First-principles data

With r²SCAN, we obtain for KC3O5N4H (space group P-1) a mean net atomic charge of K from Bader analysis of 0.90 e, a mean net atomic charge of C from Bader analysis of 1.10 e, a mean net atomic charge of O from Bader analysis of -0.60 e, a mean net atomic charge of N from Bader analysis of -0.35 e and a mean net atomic charge of H from Bader analysis of 0.19 e.

Calculations on YRuAl4 (space group Pmma) with r²SCAN yield a mean net atomic charge of Y from Bader analysis of 1.57 e, a mean net atomic charge of Ru from Bader analysis of -4.87 e and a mean net atomic charge of Al from Bader analysis of 0.82 e.

Calculations on Zr2NbMoC4 (space group R3m) with r²SCAN yield a mean net atomic charge of Zr from Bader analysis of 1.99 e, a mean net atomic charge of Nb from Bader analysis of 1.88 e, a mean net atomic charge of Mo from Bader analysis of 1.48 e and a mean net atomic charge of C from Bader analysis of -1.83 e.

Calculations on RbAg2AsS4 (space group I-42m) with r2SCAN+rVV10 yield a mean net atomic charge of Rb from Bader analysis of 0.81 e, a mean net atomic charge of Ag from Bader analysis of 0.45 e, a mean net atomic charge of As from Bader analysis of 1.19 e and a mean net atomic charge of S from Bader analysis of -0.72 e.

With r²SCAN, we obtain for Bi2InS4 (space group Pbam) a mean net atomic charge of Bi from Bader analysis of 1.18 e, a mean net atomic charge of In from Bader analysis of 1.40 e and a mean net atomic charge of S from Bader analysis of -0.94 e.

With r2SCAN+U, we obtain for WP3O9 (space group Cc) a mean net atomic charge of W from Bader analysis of 2.23 e, a mean net atomic charge of P from Bader analysis of 3.91 e and a mean net atomic charge of O from Bader analysis of -1.55 e.

With r²SCAN, we obtain for La5Pb3C (space group P63/mcm) a mean net atomic charge of La from Bader analysis of 1.39 e, a mean net atomic charge of Pb from Bader analysis of -1.66 e and a mean net atomic charge of C from Bader analysis of -1.98 e.

With r²SCAN, we obtain for Nb4BBi2 (space group I4/m) a mean net atomic charge of Nb from Bader analysis of 0.71 e, a mean net atomic charge of B from Bader analysis of -1.23 e and a mean net atomic charge of Bi from Bader analysis of -0.81 e.

With r²SCAN, we obtain for Hg3O(AsO4) (space group P21/c) a mean net atomic charge of Hg from Bader analysis of 0.94 e, a mean net atomic charge of As from Bader analysis of 2.77 e and a mean net atomic charge of O from Bader analysis of -1.12 e.

With r²SCAN, we obtain for SrAl2As2 (space group P2/m) a mean net atomic charge of Sr from Bader analysis of 1.44 e and a mean net atomic charge of As from Bader analysis of -2.09 e.

With r²SCAN, we obtain for Na3Pu2VSe6 (space group C2/m) a mean net atomic charge of Na from Bader analysis of 0.86 e, a mean net atomic charge of Pu from Bader analysis of 1.75 e, a mean net atomic charge of V from Bader analysis of 1.34 e and a mean net atomic charge of Se from Bader analysis of -1.24 e.

With r²SCAN, we obtain for Pd4CuInP (space group P4/mmm) a mean net atomic charge of Pd from Bader analysis of -0.20 e, a mean net atomic charge of Cu from Bader analysis of 0.08 e, a mean net atomic charge of In from Bader analysis of 0.71 e and a mean net atomic charge of P from Bader analysis of 0.01 e.

Calculations on ZrMnPd6 (space group P4/mmm) with r²SCAN yield a mean net atomic charge of Zr from Bader analysis of 1.82 e, a mean net atomic charge of Mn from Bader analysis of 0.94 e and a mean net atomic charge of Pd from Bader analysis of -0.46 e.

With r²SCAN, we obtain for La4AgIn (space group P4/mmm) a mean net atomic charge of La from Bader analysis of 0.71 e, a mean net atomic charge of Ag from Bader analysis of -1.45 e and a mean net atomic charge of In from Bader analysis of -1.39 e.

Calculations on BaAu5Si2 (space group Pnma) with r²SCAN yield a mean net atomic charge of Ba from Bader analysis of 1.43 e, a mean net atomic charge of Au from Bader analysis of -0.64 e and a mean net atomic charge of Si from Bader analysis of 0.88 e.

Calculations on La2CuZn (space group P4/mmm) with r²SCAN yield a mean net atomic charge of La from Bader analysis of 1.17 e, a mean net atomic charge of Cu from Bader analysis of -1.21 e and a mean net atomic charge of Zn from Bader analysis of -1.13 e.